Formula & Symmetry & Theory & Result \\
\hline
Nd5V2O12 & C2/m & r²SCAN & lowest optical vibration at Γ -284 cm⁻¹; highest vibration at Γ, without the longitudinal shift 712 cm⁻¹ \\
Ag2MgSiS4 & No. 121 & r2SCAN+rVV10 & lowest optical vibration at Γ 48 cm⁻¹; highest vibration at Γ, with the longitudinal shift 549 cm⁻¹; largest principal static permittivity 7.63 \\